First-principles data

Q: What does DFT-LDA give for Ir2NiO6 (space group P42/mnm)?
A: The total magnetic moment is 1.27 μB per formula unit.

Q: What does r²SCAN give for orthorhombic YSnGe (space group Cmcm)?
A: The net magnetic moment is 0.00 μB per formula unit.

Task: estimate the r²SCAN result for trigonal Y2MgNi3Sb3 (space group P3m1).
Answer: net magnetisation per formula unit 0.00 Bohr magnetons

Task: estimate the r²SCAN result for orthorhombic Zn(NH2)F (space group Pna21).
Answer: total magnetic moment 0.00 μB/formula unit

Q: What does r²SCAN give for rock-salt potassium iodide?
A: The net magnetisation per formula unit is 0.00 Bohr magnetons.

Q: What does GGA-PBEsol give for tetragonal CaZn11 (space group I41/amd)?
A: The total magnetic moment is 0.00 μB/formula unit.

Task: estimate the r2SCAN+rVV10 result for α-dilanthanum trisulfide.
Answer: total magnetic moment per formula unit 0.00 μB

Q: What does r²SCAN give for Ga2MoO5 (space group P2/c)?
A: The total magnetic moment is 0.00 μB/formula unit.

Q: What does GGA-PBE give for tetragonal Na2Au (space group I4/mcm)?
A: The net moment is 0.00 μB/formula unit.

Q: What does GGA-PBEsol give for orthorhombic NbVMo2Se8 (space group Pmm2)?
A: The total magnetic moment per formula unit is 0.00 μB.

Task: estimate the HSE12 result for tetragonal MnFeAl (space group I4mm).
Answer: net magnetic moment 5.97 μB/formula unit

Task: estimate the r2SCAN+rVV10 result for trigonal Ti2Ta3C4F (space group P-3m1).
Answer: total spin moment 0.00 μB/formula unit